| compound | space group | system | functional | result |
|---|---|---|---|---|
| ScP3O9 | Cc | at a temperature of 300 K | r2SCAN | heat capacity at constant volume (C_v) 1.94 MJ/(m³ K) |
| NaYRuH6 | F-43m | at a temperature of 300 K | r2SCAN | heat capacity at constant volume (C_v) 2.11 MJ/(m³ K) |
| Y3BiO6 | R-3 | at a temperature of 300 K | r2SCAN | heat capacity at constant volume (C_v) 2.23 MJ/(m³ K); cubic force at classical thermal amplitudes (% of harmonic) 15 |
| RbZr2(PO4)3 | R-3c | at a temperature of 300 K | r2SCAN | heat capacity at constant volume (C_v) 1.86 MJ/(m³ K) |